DFT results

Task: estimate the r2SCAN result for HfZr5 [P-62m].
Answer: reflectance at a wavelength of 450 nm 61 %, reflectance at a wavelength of 550 nm 64 %, reflectance at a wavelength of 633 nm 61 % and reflectance at a wavelength of 650 nm 61 %

Q: What does r2SCAN+rVV10 give for rhombohedral graphite (carbon) [R-3m]?
A: The reflectance at a wavelength of 450 nm is 23 %, the reflectance at a wavelength of 550 nm is 24 %, the reflectance at a wavelength of 633 nm is 25 % and the reflectance at a wavelength of 650 nm is 25 %.

Task: estimate the r2SCAN result for Y3RuCu [Pmmn].
Answer: reflectance at a wavelength of 450 nm 56 %, reflectance at a wavelength of 550 nm 55 %, reflectance at a wavelength of 633 nm 54 % and reflectance at a wavelength of 650 nm 54 %

Task: estimate the r2SCAN result for Co2VZn [P4/mmm].
Answer: reflectance at a wavelength of 450 nm 58 %, reflectance at a wavelength of 550 nm 57 %, reflectance at a wavelength of 633 nm 56 % and reflectance at a wavelength of 650 nm 57 %